ScMgZrPd (P4mm, tetragonal) / r²SCAN / colour CIELAB (L*) 81 / colour CIELAB (a*) 3 / colour CIELAB (b*) 0.00 / colour CIELAB (C*) 3
Sc3BSb (Pm-3m, cubic) / r²SCAN / colour CIELAB (L*) 71 / colour CIELAB (a*) 6 / colour CIELAB (b*) -1 / colour CIELAB (C*) 6